RPBE predicts that the (0001) surface plane of Ti2PtAuBN (P-3m1, No. 164) has an adsorption energy of atomic fluorine at the GGA-RPBE level of 1.10 eV.